Computed values

| Formula | Symmetry | Case | Theory | Theoretical band gap [eV] |
|---|---|---|---|---|
| La2YO2 | I4/mmm | +3.6% uniaxial strain along [100] | HSE06 | 0.00 |